DFT results

Compound, Space group, Functional, Lowest optical phonon at the zone centre (negative if imaginary) [cm⁻¹], Electron-phonon coupling constant λ, Electrons' mean free path at 300 K [nm]
monoclinic VWGeSi3, "Cm, #8", DFT-PBEsol, 167.1, 0.193, 11.54